crystal, space group, system, method, result
LiHf2Ti, "P4/mmm, No. 123", -, DFT-HSE06, lowest zone-center optical phonon frequency (negative if imaginary) 86.09 cm-1
SnSi3CGe3, "Amm2, No. 38", -, DFT-PBEsol, lowest zone-center optical phonon frequency (negative if imaginary) 56.20 cm-1
Ca4PI5, C2/m, -, PET-OMat-S (machine-learned potential), lowest zone-center optical phonon frequency (negative if imaginary) 37.96 cm-1
KNaSr2Cl6, "R3, No. 146", -, DFT-PBEsol, "lowest zone-center optical phonon frequency (negative if imaginary) 66.01 cm-1; direction-averaged optical dielectric constant 2.563; n_avg (long-wavelength limit, mean over directions) 1.601; Δn (n_e − n_o) -0.004"
Cd3Zn4S7, "R3m, No. 160", -, DFT-r2SCAN, lowest zone-center optical phonon frequency (negative if imaginary) 25.76 cm-1; mean phonon thermal conductivity κ_ph at a temperature of 300 K 7.143 W m⁻¹ K⁻¹; lattice contribution to the thermal conductivity normal to the c axis at 300 K 7.726 W m⁻¹ K⁻¹; lattice thermal conductivity parallel to c (300 K) 5.978 W m⁻¹ K⁻¹; Tr(κ_L)/3 at 300 K with zero isotopic mass variance 7.397 W m⁻¹ K⁻¹
K2SnH6, "Fm-3m, No. 225", -, DFT-HSE06, lowest zone-center optical phonon frequency (negative if imaginary) 99.21 cm-1
BaPt2As, "I-42d, No. 122", -, DFT-r2SCAN, lowest zone-center optical phonon frequency (negative if imaginary) 19.82 cm-1
ZrPtSe3Te, "P3m1, No. 156", -, r2SCAN+D3(BJ), lowest zone-center optical phonon frequency (negative if imaginary) 25.99 cm-1
CsNaTe, P-6m2, -, DFT-PBEsol, lowest zone-center optical phonon frequency (negative if imaginary) 47.13 cm-1; mean phonon thermal conductivity κ_ph at a temperature of 300 K 0.609 W m⁻¹ K⁻¹; lattice contribution to the thermal conductivity normal to the c axis at 300 K 0.636 W m⁻¹ K⁻¹; lattice thermal conductivity parallel to c (300 K) 0.554 W m⁻¹ K⁻¹; Tr(κ_L)/3 at 300 K with zero isotopic mass variance 0.610 W m⁻¹ K⁻¹; direction-averaged optical dielectric constant 4.383
SrLa2Se4, "Fd-3m, No. 227", -, DFT-PBEsol, "lowest zone-center optical phonon frequency (negative if imaginary) 30.89 cm-1; direction-averaged optical dielectric constant 5.455; n_avg (long-wavelength limit, mean over directions) 2.336; Δn (n_e − n_o) 0.000"
Zr4W4Al3Ga, "Amm2, No. 38", in the unit cell of Zr4Nb4Al3Ga, PET-OMAD-S (machine-learned potential), lowest zone-center optical phonon frequency (negative if imaginary) -53.62 cm-1
Zn5S4Te, "P3m1, No. 156", -, DFT-r2SCAN, lowest zone-center optical phonon frequency (negative if imaginary) 23.59 cm-1